Simulation summary

hexagonal Hf3RhAu2Al3 (#189), (10-10) surface, 17.3-Å-thick slab | r2SCAN | density of states within about 0.2 eV of the Fermi level: 0.440 states/eV per atom
orthorhombic CaZnAuAl (#36) | r²SCAN+SOC | density of states within about 0.2 eV of the Fermi level: 0.365 states/eV per atom